| formula | symmetry | method | result |
|---|---|---|---|
| ZrNbC2 | R-3m, #166 | PBE | volume of the conventional unit cell (hexagonal axes, 12 atoms) 144.3 Å³ |
| GeSb2S4 | R3m, #160 | r2SCAN+rVV10 | cell volume (hexagonal axes, 21 atoms) 489.3 Å³; volume per atom 23.30 Å³ |
| Sn2SF2 | Imm2, #44 | rev-vdW-DF2 | unit-cell volume (Z = 2) 202.1 Å³; volume per atom 20.21 Å³ |
| Cu3BiSe4 | C2/m | HISS | unit cell volume (Z = 2) 331.4 Å³ |
| PbCdS2 | R-3m, #166 | PET-OMat-S (machine-learned potential) | unit cell volume (hexagonal axes) 285.9 Å³; number of formula units Z 3 |
| NiRhP | P4/nmm, #129 | r2SCAN | unit cell volume (Z = 2) 71.10 Å³ |
| NaLi4Sb | P6/mmm, #191 | r2SCAN | conventional cell volume (6 atoms) 121.6 Å³ |
| NaTlAg2Te2 | P-3m1, #164 | r2SCAN | conventional cell volume (6 atoms) 170.1 Å³ |
| K2CuGa3Se6 | C2/c | vdW-DF3-opt2 | conventional cell volume 2514 Å³; number of atoms in the cell 96; volume per atom 26.19 Å³ |
| Lu2Bi2O5Br2 | P-4m2, #115 | r2SCANh | unit-cell volume 204.3 Å³; number of atoms in the cell 11 |
| IrAuS4 | P2/m, #10 | r2SCAN+D3(BJ)-ATM+SOC | volume of the unit cell 111.6 Å³; number of atoms in the cell 6; volume per atom 18.60 Å³ |
| Y3WN5 | R-3m, #166 | r2SCAN | volume of the unit cell (hexagonal axes, Z = 24) 3106 Å³; volume per atom 14.38 Å³ |
| ordered Sn0.5Ge0.5C6 | R3m, #160 | PET-OMat-S (machine-learned potential) | unit cell volume (hexagonal axes) 337.2 Å³; number of atoms in the cell 42 |
| Mn4RuIr2Ga | I-4m2 | r2SCAN | volume of the conventional unit cell 221.4 Å³; number of formula units Z 2; volume per atom 13.84 Å³ |
| Pt2ZnGe2 | P-3m1, #164 | PBEsol | volume of the conventional unit cell 83.05 Å³; number of formula units Z 1 |
| Nb5V4O12 | Pm, #6 | r2SCAN+U | cell volume V 242.6 Å³; number of formula units Z 1 |
| Li3PO4 | I4/mmm, #139 | PBEsol | cell volume 121.0 Å³; number of formula units Z 2 |
| Ta2Al | Fmmm | N12 | unit cell volume 201.7 Å³; number of formula units Z 4 |
| Zn6Te5S | P31m | MACE-MPA-0 (machine-learned potential) | cell volume V (12 atoms) 336.7 Å³ |
| ordered InSb0.5P0.5 | P-4m2, #115 | PBEsol | cell volume (4 atoms) 119.2 Å³ |
| Y2CuAgSn | Pm, #6 | HSE06 | conventional cell volume 113.7 Å³; number of atoms in the cell 5; volume per atom 22.73 Å³ |
| ordered Bi2Te1.5S1.5 | R3m, #160 | HSE06+D3 | unit cell volume (hexagonal axes, 30 atoms) 848.1 Å³; volume per atom 28.27 Å³ |
| AlMoN2 | P-3m1, #164 | MACE-MPA-0 (machine-learned potential) | unit cell volume (Z = 1) 37.46 Å³; volume per atom 9.366 Å³ |
| In2S | R-3m, #166 | HSE06 | cell volume (hexagonal axes) 455.2 Å³; number of atoms in the cell 18; volume per atom 25.29 Å³ |